DFT results

## monoclinic ordered Cd₀.₃₇₅Zn₀.₆₂₅Br₂ (P2/m, #10)
r²SCAN+rVV10 results
modulus of elasticity in shear: 11 GPa
E-modulus: 29 GPa

## tetragonal ZnSnAs₂(100)/cubic BeSe(100) interface
r²SCAN+rVV10 with HSE06 band edges results
band offset VBM(ZnSnAs₂) − VBM(BeSe): 1.54 eV
band offset CBM(ZnSnAs₂) − CBM(BeSe): -1.15 eV

## monolayer MoₓW₁₋ₓTe₂ (x = 0.75) stacked on monolayer WSe₂
r²SCAN+rVV10 with HSE06 band edges results
band offset CBM(Mo₀.₇₅W₀.₂₅Te₂) − CBM(WSe₂): -0.192 eV

## monoclinic Ac₂BiLi₄Na₂Sb₃ (Cm, #8)
PBEsol results
formation energy from the elements: -0.8 eV per atom

## orthorhombic Ag₂Yb (Imma, #74)
r2SCAN results
remark: metallic, and in good metals electrons carry most of the heat
B/G: 3.23
longitudinal sound velocity: 3.05 km/s
transverse sound velocity: 1.43 km/s
average sound velocity: 1.61 km/s
Debye temp.: 170 K
theoretical minimum κL: 0.42 W/(m·K)

## Sc4NiC2 (Cmcm)
r2SCAN results
bulk resistivity times mean free path along the axis where the product is largest: 37.3 ×10⁻¹⁶ Ω m²
degree of transport spin polarisation: -8 %

## NaCaCd2GeBi (P21/m), start: HSE06
G0W0@HSE06 with spin-orbit coupling results
energy margin of the topological classification (G0W0): 0.16 eV
E_inv (G0W0, negative for inverted bands): -0.20 eV
lasting inversion energy from one-shot GW: -0.16 eV

## PbAl2S4 (Cccm)
r²SCAN shifted to the HSE06 gap with spin–orbit coupling results
direct optical absorption onset E_onset at 1 μm⁻¹: 3.07 eV
calculated E_onset − Eg: 0.17 eV
direct optical absorption onset E_onset at 10 μm⁻¹: 3.31 eV
direct optical absorption coefficient α at λ = 589 nm: 0.00 per μm
ideal solar conversion efficiency of a 0.5 micron thick PV cell without phonon-assisted absorption: 4.1 %

## huntite-type gadolinium ferroborate
LDA, Reuss's bound, as under hydrostatic pressure results
bulk elastic modulus: 172 GPa

## trigonal MnO₅Zn₄ (P3m1, #156)
r²SCAN+U results
separation of the two highest valence bands in the VBM spin channel: 0.15 eV

## tetragonal Ir₄Ni₃V (I4/mmm, #139)
HSEsol results
average volume per atom: 12 Å³ per atom

## orthorhombic AlSiY (Cmcm, #63)
r2SCAN results
elastic stiffness C44: 62.1 GPa
elastic stiffness C55: 53.1 GPa
elastic stiffness C66: 92.1 GPa

## tetragonal B₂Co₂Nd (I4/mmm, #139)
r2SCAN results
lightness (L*): 76
CIELAB a*: 0.00
CIELAB b*: 9
C* (CIELAB color): 9

## monoclinic C₃₁H₁₉N₃ (Cc, #9)
RS-DDH results
calculated electronic band gap: 4.2 eV

## A-lanthanum sesquioxide, F–O complex (F_O–Oᵢ)
r2SCAN results
remark: the host may rearrange around F_O–O_i(+1)
binding energy Eb for (F_O–Oᵢ)[+] formed from F_O[+] + Oᵢ[0] (energy cost of separating the pair): -0.02 eV

## 3C-Ag(111)/trigonal CaMg₂N₂(0001) junction
r²SCAN+rVV10 results
shortest film–substrate distance: 2.72 angstrom
interface dipole Δ: 1.47 eV